DFT results

formula	symmetry	system	theory	remark	result
tetragonal ordered Mg0.25Zn0.75S	No. 121	-	DFT (r2SCAN)	-	C11 97.6 GPa; C12 61.0 GPa; C13 61.2 GPa; C33 97.5 GPa; C44 43.1 GPa; C66 43.1 GPa
Zn2SiO4 phase III (210)	-	O termination above Zn and O, from the bulk band edges	DFT (r2SCAN)	-	surface ionization potential (IP) 7.68 eV
MgZn2In2O6	R3m	-	DFT (PBEsol)	-	Debye characteristic temperature from elastic data 407.4 K
TbNiAl4	Cmcm	-	DFT (r2SCAN)	-	imaginary dielectric function ε2 (interband only) at 3 eV 18; imaginary dielectric function ε2 (interband only) at 5 eV 8.3
orthorhombic Au3 Cu2 Zn4	No. 71	-	DFT (r2SCAN)	-	total DOS at the Fermi energy calculated with SOC 0.33 per eV per atom
orthorhombic Au1 Pd14 Te1	No. 38	-	DFT (r2SCAN)	-	Te 5p orbital occupancy per atom 3.7; Te 5p-band center vs. EF (occupied states) -5.67 eV
monoclinic Al3 Co1 Cu2 Li1 Sc1 Ta1	No. 6	(001) plane strained biaxially by +0.8%	r2SCAN+SOC	-	DOS near EF (about ±0.2 eV) 0.654 states/eV per atom
Rh3CuAl2	P4/mmm	Sn substituting for Al, 1 in 8	rev-vdW-DF2	doubtful: it includes the strain energy of another functional's geometry	energy of substitution 1.39 eV